First-principles data

| crystal | space group | method | cell volume V [Å³] | number of formula units Z |
|---|---|---|---|---|
| InAl3P2Sb2 | Cm | DFT-HSE06 | 413.6 | 2 |